Calculated properties

| formula | theory | interface energy E_int [J/m^2] |
|---|---|---|
| Nb3Rh/α-Ga2O3(11-20) interface | r2SCAN | -2.48 |
| titanium disilicide/zinc sulfide (001) interface | r2SCAN | 0.86 |
| dimolybdenum boride/AlGaSb2(110) interface | r2SCAN | 1.54 |
| niobium-tin/AlGaAs2(110) interface | r2SCAN | 0.82 |